Computed values

At the DFT (LDA) level, Ge₉Sn₂Si (Cm) shows a volume of the conventional unit cell (Z = 2) of 569.4 Å³ and a volume per atom of 23.72 Å³.
According to MACE-MPA-0 (machine-learned potential), V2Fe (Cmcm) has a unit cell volume of 149.0 Å³ and a number of formula units Z of 4.
At the DFT-r2SCAN level, Pb3SnSeTe2S (Fmm2) shows a unit cell volume of 2001 Å³ and a number of formula units Z of 8.
At the r²SCAN+rVV10 level, Cu₉K (P3̄1m) shows a volume of the unit cell of 159.7 Å³, a number of atoms in the cell of 10 and a volume per atom of 15.97 Å³.
At the r²SCAN+rVV10 level, NdCuBi2 (P4/nmm) shows a volume of the unit cell (Z = 2) of 203.1 Å³.
According to DFT-PBEsol, Pb₂CdS₃ (Immm) has a unit cell volume (Z = 2) of 284.3 Å³.
At the DFT-r2SCAN level, barium perrhenate (BaRe₂O₈) (P3̄) shows a unit cell volume (Z = 3) of 668.9 Å³.
At the DFT-r2SCAN level, W₂CrCN₂ (I4/mmm) shows a cell volume of 118.0 Å³ and a number of formula units Z of 2.